| Compound | Symmetry | System | Method | Remark | Result |
|---|---|---|---|---|---|
| BiCu2VO6 | P-1 | - | r2SCAN+U | - | formation energy -1.5 eV/atom |
| Pd5AgGa3 | P63/mcm | - | DFT-r2SCAN | - | unscreened plasma energy of free electrons 5.27 eV; least unscreened plasma energy over polarisations 4.87 eV; lowest plasmon 12.48 eV; plasmonic quality −ε1/ε2 at 633 nm 0.57; sunlight absorbed by an opaque piece 33 %; daylight through a 10 nm film 35 % |
| Pd3Au2Zn2 | R-3m | - | DFT-r2SCAN | - | unscreened plasma energy of free electrons 5.48 eV; least unscreened plasma energy over polarisations 5.42 eV; plasmonic quality −ε1/ε2 at 633 nm 0.38; sunlight absorbed by an opaque piece 36 %; daylight through a 10 nm film 28 %; width of hyperbolic range 0.00 eV |
| Sc4MgPd5 | P4/mmm | - | DFT-r2SCAN | - | interband ε2 (3 eV) 5.1; interband ε2 (5 eV) 13 |
| interface between NbZn3 and ZnO(0001) | - | - | r2SCAN with HSE06 band edges | this method failed its lab check | electron barrier -0.08 eV; hole barrier 2.58 eV |
| AlPS4 | I-4 | - | diffusion Monte Carlo on cohesion (with LDA's fixed nodes, against r2SCAN) | - | correction by diffusion Monte Carlo to the cohesive energy 0.01 eV per atom |
| beta-Si3N4 | P63/m | O_{N} | PBE0 | the host may rearrange around O_N(-1); the host may rearrange around O_N(-3); some electrons of O_N(-3) may be the host's own | transition level above valence band (-1/-3) 5.57 eV |
| Cu(001)/zinc blende-type BAs(110) | - | - | r2SCAN+rVV10 | - | spacing 1.97 Å |
| CuFeO | P4/nmm | - | DFT-r2SCAN | - | elastic constant (C11) 238 GPa; elastic constant (C12) 162 GPa; elastic constant (C13) 136 GPa; elastic constant (C33) 221 GPa; elastic constant (C44) 61.9 GPa; elastic constant (C66) 108 GPa |
| Y2AlSi2 | Immm | - | DFT-r2SCAN | - | resistivity rise at 300 K 0.39 % per K; resistivity at 77 K 2.7 μΩ cm; resistivity of 8nm wire along best of three axes at 300 K 27 μΩ cm; current weighted mean free path at 300 K 7.7 nm; Drude lifetime at 300 K 12 fs; electronic thermal conductivity by Wiedemann Franz at 300 K 28 W/(m K) |
| Zr5AuIn4 | P4/mmm | - | DFT-r2SCAN | - | states at the Fermi level per eV per atom of its element (Zr 4d) 0.87; states at the Fermi level per eV per atom of its element (Au 5d) 0.10; states at the Fermi level per eV per atom of its element (In 5s) 0.026; states at the Fermi level per eV per atom of its element (In 5p) 0.13 |
| Li8Mn2Pa2O11 | P1 | - | r2SCAN+U | - | formation energy -2.6 eV/atom |
| LaAuGa2 | Cmcm | - | DFT-r2SCAN | - | nearest neighbours (Ga–Ga) 2.61 Å; nearest neighbours (Au–Ga) 2.81 Å; nearest neighbours (La–Ga) 3.13 Å |
| YScGe2O7 | C2 | - | DFT-r2SCAN | signs depend on the cell's orientation | ions' part of the Pockels coefficient (r43) -1.39 pm/V; ions' part of the Pockels coefficient (r32) -1.24 pm/V; ions' part of the Pockels coefficient (r61) 0.95 pm/V; ions' part of the Pockels coefficient (r52) 0.53 pm/V; ions' part of the Pockels coefficient (r22) -0.80 pm/V; ions' part of the Pockels coefficient (r63) 0.47 pm/V |
| SrLa4In5 | P4/mmm | - | DFT-r2SCAN | - | mean Bader basin volume (Sr) 21.6 Å³; mean Bader basin volume (La) 26.5 Å³; mean Bader basin volume (In) 37.4 Å³ |
| TlTa(PO4)2 | C2/m | - | DFT-r2SCAN | - | energy above hull 0.0 meV/atom; cohesive energy 5.77 eV/atom; density 5.05 g/cm³; formation energy with spin-orbit coupling -2.456 eV/atom |
| Dy5GeSe4 | I4/m | - | r2SCAN+rVV10 | 88% if the elements aren't told apart | share of the equilibrium shape on its main form of face 53 % |
| Bi8S3 | R-3m | - | r2SCAN+rVV10 | - | colour CIELAB (L*) 79; colour CIELAB (a*) 0.00; colour CIELAB (b*) -6; colour CIELAB (C*) 6 |
| TlCeTeS | R3m | - | r2SCAN+rVV10 | - | mean Bader basin volume (Tl) 32.3 Å³; mean Bader basin volume (Ce) 21.9 Å³; mean Bader basin volume (Te) 42.2 Å³; mean Bader basin volume (S) 32.3 Å³ |
| Ti2Fe2Ir2ZnAl | P-4m2 | - | DFT-r2SCAN | - | net spin moment (with spin-orbit coupling) 1.42 μB per formula unit |
| Zr3O | P6322 | - | DFT-r2SCAN | - | mean on site force constant (Zr) 164 N/m; mean on site force constant (O) 157 N/m |
| CrVN | P4/nmm | double counting: following, bands: pbesol, kelvin: 600 | PBEsol+DMFT at 600 K | - | magnetic ions' share of the states at the poorer edge of the gap by DMFT, taken as 0 if there is no gap or a wide band sets it 0.00 % |
| Zr2WO4(PO4)2 | Pbcn | - | DFT-r2SCAN | - | volume 16 Å³/atom |
| beta-CaB4O7 | - | (100) facet, a half layer of CaO termination above B | DFT-r2SCAN | - | outer atoms move out from slab middle (O) 0.16 Å; outer atoms move out from slab middle (Ca) -0.18 Å |